Simulation summary

crystal  space group  system  functional  result  experiment
YGa2  P6/mmm  element: Ga  PBEsol, harmonic  top-to-bottom frequency ratio of the lowest-lying gap in the PBEsol phonon spectrum (1 when there is no gap) 1; zero-point vibrational energy calculated with PBEsol 27.4 meV atom⁻¹; PBEsol vibrational entropy S_vib at 298 K 111.6 J/(mol K); PBEsol gallium phonon band center 157 cm-1; Ga-sublattice mean force constant with the PBEsol functional 129 N/m; DFT-PBEsol per-axis ⟨u²⟩^(1/2) of Ga at T = 0 K 0.0469 Å  -
BaAu2  P6/mmm  element: Ba  PBEsol, harmonic  top-to-bottom frequency ratio of the lowest-lying gap in the PBEsol phonon spectrum (1 when there is no gap) 1; zero-point vibrational energy calculated with PBEsol 13.4 meV atom⁻¹; PBEsol vibrational entropy S_vib at 298 K 162.3 J/(mol K); PBEsol barium phonon band center 79 cm-1; Ba-sublattice mean force constant with the PBEsol functional 53 N/m; DFT-PBEsol per-axis ⟨u²⟩^(1/2) of Ba at T = 0 K 0.0415 Å  -
BaPr2Cu2  Cmmm  element: Ba  PBEsol, harmonic  top-to-bottom frequency ratio of the lowest-lying gap in the PBEsol phonon spectrum (1 when there is no gap) 1; zero-point vibrational energy calculated with PBEsol 17.0 meV atom⁻¹; PBEsol vibrational entropy S_vib at 298 K 243.0 J/(mol K); PBEsol barium phonon band center 53 cm-1; Ba-sublattice mean force constant with the PBEsol functional 26 N/m; DFT-PBEsol per-axis ⟨u²⟩^(1/2) of Ba at T = 0 K 0.0518 Å  -
Co2P  Fm-3m  -  PBEsol, harmonic  top-to-bottom frequency ratio of the lowest-lying gap in the PBEsol phonon spectrum (1 when there is no gap) 1.3; zero-point vibrational energy calculated with PBEsol 53.9 meV atom⁻¹; PBEsol vibrational entropy S_vib at 298 K 61.8 J/(mol K); harmonic volumetric specific heat at 298 K calculated with PBEsol 3.16 MJ/(m³·K)  Co2P (rhomb, Pnma): standard entropy = 77.4 J/(mol K) (298 K)
K2Ca7  P-3m1  -  PBEsol, harmonic  top-to-bottom frequency ratio of the lowest-lying gap in the PBEsol phonon spectrum (1 when there is no gap) 1; zero-point vibrational energy calculated with PBEsol 18.5 meV atom⁻¹; PBEsol vibrational entropy S_vib at 298 K 407.7 J/(mol K)  -
lanthanum hafnium oxynitride (LaHfO2N)  Pnma  -  PBEsol, harmonic  top-to-bottom frequency ratio of the lowest-lying gap in the PBEsol phonon spectrum (1 when there is no gap) 1.09; zero-point vibrational energy calculated with PBEsol 55.6 meV atom⁻¹; PBEsol vibrational entropy S_vib at 298 K 121.0 J/(mol K)  -
Tl2MnSnTe4  I-42m  -  PBEsol, harmonic  top-to-bottom frequency ratio of the lowest-lying gap in the PBEsol phonon spectrum (1 when there is no gap) 1.14; zero-point vibrational energy calculated with PBEsol 15.7 meV atom⁻¹; PBEsol vibrational entropy S_vib at 298 K 425.6 J/(mol K)  -
TiSn3O8  Immm  element: Ti  PBEsol, harmonic  top-to-bottom frequency ratio of the lowest-lying gap in the PBEsol phonon spectrum (1 when there is no gap) 1; zero-point vibrational energy calculated with PBEsol 68.5 meV atom⁻¹; PBEsol vibrational entropy S_vib at 298 K 218 J/(mol K); PBEsol titanium phonon band center 280 cm-1; Ti-sublattice mean force constant with the PBEsol functional 265 N/m; DFT-PBEsol per-axis ⟨u²⟩^(1/2) of Ti at T = 0 K 0.04 Å  -
orthorhombic LaInO3  Pnma  element: O  PBEsol, harmonic  top-to-bottom frequency ratio of the lowest-lying gap in the PBEsol phonon spectrum (1 when there is no gap) 1.02; zero-point vibrational energy calculated with PBEsol 51.4 meV atom⁻¹; PBEsol vibrational entropy S_vib at 298 K 123.5 J/(mol K); PBEsol oxygen phonon band center 360 cm-1; O-sublattice mean force constant with the PBEsol functional 140 N/m; DFT-PBEsol per-axis ⟨u²⟩^(1/2) of O at T = 0 K 0.0608 Å  -
Fr2CsH3  P-3m1  element: H  PBEsol, harmonic  top-to-bottom frequency ratio of the lowest-lying gap in the PBEsol phonon spectrum (1 when there is no gap) 4.03; zero-point vibrational energy calculated with PBEsol 47.0 meV atom⁻¹; PBEsol vibrational entropy S_vib at 298 K 225.0 J/(mol K); PBEsol hydrogen phonon band center 458 cm-1; H-sublattice mean force constant with the PBEsol functional 13 N/m  -
rock-salt hafnium mononitride (HfN)  -  -  PBEsol, harmonic  top-to-bottom frequency ratio of the lowest-lying gap in the PBEsol phonon spectrum (1 when there is no gap) 2.73; zero-point vibrational energy calculated with PBEsol 60.0 meV atom⁻¹; PBEsol vibrational entropy S_vib at 298 K 44.8 J/(mol K)  standard entropy = 45.66 J/(mol K) (298 K)
ordered PbTe0.5Se0.5  R-3m  element: Te  PBEsol, harmonic  top-to-bottom frequency ratio of the lowest-lying gap in the PBEsol phonon spectrum (1 when there is no gap) 1; zero-point vibrational energy calculated with PBEsol 14.0 meV atom⁻¹; PBEsol vibrational entropy S_vib at 298 K 105.2 J/(mol K); PBEsol tellurium phonon band center 87 cm-1; Te-sublattice mean force constant with the PBEsol functional 61 N/m; DFT-PBEsol per-axis ⟨u²⟩^(1/2) of Te at T = 0 K 0.0415 Å  -